Computed values

DFT-r2SCAN run on Li2P2S6 (space group Pnnm) finished: unit-cell volume = 432.8 Å³, number of atoms in the cell = 20
DFT-PBEsol run on Co2Sn3 (space group P6_3/mmc) finished: unit-cell volume (Z = 2) = 180.3 Å³, volume per atom = 18.03 Å³
r²SCAN+rVV10 run on BaLaBeO3F (space group P-6m2) finished: unit-cell volume (Z = 1) = 112.5 Å³
DFT-r2SCAN run on CsPt4Ge3 (space group Cmcm) finished: unit-cell volume = 796.5 Å³, number of formula units Z = 4
DFT-r2SCAN run on Sr2NiZn3Ga4 (space group P-4m2) finished: unit-cell volume (Z = 1) = 195.5 Å³
DFT-PBEsol run on La2PdGe (space group Amm2) finished: unit-cell volume (Z = 2) = 203.5 Å³, volume per atom = 25.44 Å³
DFT (LDA) run on CuAl2SeTe3 (space group P1) finished: unit-cell volume (7 atoms) = 185.9 Å³
EAM (force field) run on Pt2AuCu3Pd2 (space group Fmmm) finished: unit-cell volume = 440.5 Å³, number of atoms in the cell = 32
LDA+U run on ZnAl2Se3S (space group Cm) finished: unit-cell volume (14 atoms) = 304.3 Å³
HSE06+D3 run on CaHI (space group P4/nmm) finished: unit-cell volume (6 atoms) = 132.4 Å³, volume per atom = 22.07 Å³
DFT-r2SCAN run on SrLuMoH7 (space group P3m1) finished: unit-cell volume (Z = 1) = 106.0 Å³
r²SCAN+U run on PrFeO3 (space group Pnma) finished: unit-cell volume = 241.8 Å³, number of atoms in the cell = 20, volume per atom = 12.09 Å³
DFT (LDA) run on GaTaO4 (space group C2) finished: unit-cell volume = 552.4 Å³, number of formula units Z = 6, volume per atom = 15.35 Å³
DFT-HSE06 run on BaSrBi10 (space group C2/m) finished: unit-cell volume = 817.5 Å³, number of formula units Z = 2
DFT (LDA) run on Nb2CoGa8 (space group P4/mmm) finished: unit-cell volume = 162.7 Å³, number of formula units Z = 1
DFT-r2SCAN run on RbLiGeF6 (space group F-43m) finished: unit-cell volume (Z = 4) = 503.3 Å³
DFT-r2SCAN run on MgPb5 (space group Cmcm) finished: unit-cell volume (24 atoms) = 761.3 Å³
DFT-PBEsol run on PbZnS2 (space group P3m1) finished: unit-cell volume = 101.6 Å³, number of atoms in the cell = 4
DFT-r2SCAN run on YRuP (space group P6_3/mmc) finished: unit-cell volume (6 atoms) = 112.5 Å³
DFT-PBE run on PaO2 (space group Fm-3m) finished: unit-cell volume (12 atoms) = 162.2 Å³, volume per atom = 13.52 Å³
DFT-PBE run on arsenolamprite (As) finished: unit-cell volume (8 atoms) = 198.7 Å³
AM05 run on SrCaSe6 (space group P-4) finished: unit-cell volume = 195.3 Å³, number of formula units Z = 1, volume per atom = 24.42 Å³
r²SCAN+rVV10 run on Cs2TlHgBr4Cl2 (space group I4/mmm) finished: unit-cell volume (Z = 2) = 681.0 Å³
r²SCAN+D3(BJ)-ATM run on SrHgO2 (space group P6_3/mmc) finished: unit-cell volume = 160.0 Å³, number of formula units Z = 2